La3N2 [R-3m, No. 166] / r2SCAN+rVV10 / number of electrons per f.u. not assigned to any atom 0.21
Sc6Al2C [Fm-3m, No. 225] / r2SCAN / number of electrons per f.u. not assigned to any atom 0.71